Computed values

Calculations on monoclinic Mg2RhGeSi [C2/m] with r²SCAN yield an atomic volume of 17.1 Å³/atom. With r2SCAN+D3(BJ), we obtain for Mo3Se4Te2 [P-6m2] an atomic volume of 22.7 Å³/atom.